[r²SCAN+U] IrNiCu2O6 (space group R3, No. 146): magnetic moment = 0.1 Bohr magnetons per atom
[r²SCAN+rVV10] YPSe3 (space group P63/m, No. 176): magnetic moment = 0.0 Bohr magnetons per atom